Simulation summary

Crystal, Symmetry, Case, Method, Remark, Result, experiment
Sr3Mg4, I4/mmm, -, DFT (r2SCAN), -, reflectance at 450 nm 73 %; reflectance at 550 nm 69 %; reflectance at 633 nm 71 %; reflectance at 650 nm 70 %, -
monoclinic Sc3IrSi3, C2/m, -, DFT (r2SCAN), -, CIE 1976 lightness 71; color coordinate a* 1; b* value -3; C*_ab 4, -
YBiGeO5, Pbca, -, DFT (r2SCAN), -, energy above the hull (EAH) 0.0 meV atom⁻¹; crystal binding energy relative to isolated atoms 5.46 eV/atom; theoretical density 6.62 g cm⁻³; energy of formation including the spin-orbit interaction -2.340 eV/atom, -
orthorhombic Mg6FeVO8, Cmmm, -, r2SCAN+U, -, "hole effective mass along b 2.7 m0; a-axis hole mass m_h,a 2.7 m0", -
MnN, F-43m, -, DFT (r2SCAN), -, magnetic moment 0.00 Bohr magnetons per atom, -
LiNb3Rh4Bi4, I-42m, -, DFT (r2SCAN), -, energy above the hull (EAH) 0.0 meV atom⁻¹; crystal binding energy relative to isolated atoms 4.71 eV/atom; theoretical density 10.29 g cm⁻³; energy of formation including the spin-orbit interaction -0.348 eV/atom, -
CF-type CaAl2O4, -, hole-type charge carriers, HSE06+SOC, -, maximum S²σ/τ at 300 K 7.5 ×10¹⁰ W/(m K² s); maximum S²σ/τ at 600 K 15 ×10¹⁰ W/(m K² s); maximum S²σ/τ at 900 K 23 ×10¹⁰ W/(m K² s), -
AgNiF5, C2/c, -, r2SCAN+U, -, maximum integrated spin magnetization within an atomic sphere 1.68 μB; energy of the lowest competing magnetic order relative to the lowest altermagnetic order -4.4 meV per magnetic atom, -
monoclinic Rb4I2BrCl, P2/m, -, r2SCAN+rVV10 shifted to the HSE06 gap, -, absorption threshold for vertical transitions at α = 1 μm⁻¹ 4.92 eV; calculated absorption onset relative to the band gap 0.07 eV; absorption threshold for vertical transitions at α = 10 μm⁻¹ 6.02 eV; direct optical absorption coefficient α at λ = 589 nm 0.00 per μm; limiting efficiency of a 0.5-micrometre-thick solar cell based on the direct absorption spectrum 0.0 %, -
hexagonal Rb5Pu3O12, P-62m, -, r2SCAN+U, -, size of the spin moment per plutonium atom with spin-orbit interaction included 1.51 μB; total spin moment (SOC included) 4.67 μB per formula unit, -
Li4FeSi2O7, Cc, -, r2SCAN+U shifted to the HSE06 gap, -, refractive index at 589 nm at 13° to the c axis 1.66; index of refraction for b-polarized light (589 nm) 1.66; real part of the refractive index at 589 nm with the electric field 17° off the a axis 1.67, -
tetragonal GdAgSe2, I41md, -, r2SCAN+rVV10, -, theoretical density 7.14 g cm⁻³, "GdAgSe2 (tetragonal, AgYbS2 type, I41md): density 7.03 g/cm³ (X-ray)"
tetragonal Li2MnSnO4, I-4m2, -, r2SCAN+U, -, maximum integrated spin magnetization within an atomic sphere 4.17 μB, -
rock-salt SrS, Fm-3m, "Na incorporated on the Sr sublattice, in the growth that favours it most", r2SCAN+rVV10 with HSE06 band edges, further charges may be stable, formation energy in the +1 charge state with the Fermi level at the valence band maximum 1.41 eV; formation energy in the 0 charge state with the Fermi level at the valence band maximum 1.17 eV; formation energy in the -1 charge state with the Fermi level at the valence band maximum 1.69 eV, -
rhombohedral ZrNb3Se8, R-3m, +2.4% biaxial strain in the (0001) plane, DFT (LDA), -, density of electronic states g(E) within roughly 0.4 eV on either side of the Fermi level 0.588 states/eV per atom, -
CaZrMn4Si4, P4/mmm, -, DFT (r2SCAN), "metallic, and in good metals electrons carry most of the heat", Pugh's ductility index (B/G) 1.54; longitudinal wave velocity 6.88 km/s; shear sound velocity 4.06 km/s; mean sound speed 4.50 km/s; θ_Debye 540 K; minimum lattice contribution to the thermal conductivity 1.4 W/(m·K), -
monoclinic La2MoO6, C2/c, -, DFT (r2SCAN), -, effective mass m_n* for electrons 10° away from the c axis 4.2 m0; conduction-band effective mass 10° off the bc-plane normal 16 m0; effective electron mass in the b direction 27 m0, -
monoclinic La4TaAs2Te, P2/m, -, hybrid DFT (HSE06), -, Voigt-Reuss-Hill Poisson ratio ν_VRH 0.314; longitudinal wave speed c_L in a polycrystal 3.627 km/s; transverse sound velocity v_t of the polycrystalline aggregate 1.889 km/s; elastic Debye temperature θ_D 201.2 K, -
1L-α-In2Se3 (octahedral In down) on a NbC(100) electrode, -, -, r2SCAN+rVV10 with HSE06 band edges, "the sheet didn't stay whole; this method failed a lab check: a barrier's change between two contacts, against spectra", φ_Bn -0.505 eV; φ_Bp 2.04 eV, -
trigonal MgBeSbH, P3m1, -, hybrid DFT (HSE06), without LO-TO splitting, highest Γ-point phonon frequency 1664 cm^-1, -
rhombohedral RuPdGe2Si2, R-3m, -, r2SCAN-L, doubtful: it includes the strain energy of another functional's geometry, formation energy per atom -0.03 eV/atom, -
Ni5SnP, P4/mmm, -, DFT (r2SCAN), -, interband imaginary permittivity ε″ at 0.5 eV 54; interband imaginary permittivity ε″ at 0.75 eV 61; interband imaginary permittivity ε″ at 1 eV 33; interband imaginary permittivity ε″ at 1.25 eV 36; interband imaginary permittivity ε″ at 1.5 eV 33; interband imaginary permittivity ε″ at 2 eV 17, -
monoclinic Ba2SiSe3S, P21/m, n-type conduction, HSE06+SOC, -, maximum S²σ/τ at 300 K 6.9 ×10¹⁰ W/(m K² s); maximum S²σ/τ at 600 K 19 ×10¹⁰ W/(m K² s); maximum S²σ/τ at 900 K 32 ×10¹⁰ W/(m K² s), -
tetragonal Sc2AuGa, P4/mmm, -, DFT (r2SCAN), -, absorption cross section per unit volume of a small sphere in water from 400 to 700 nm 16 μm²/μm³; absorption cross section per unit volume of a small sphere in water from 700 to 1350 nm 7.9 μm²/μm³, -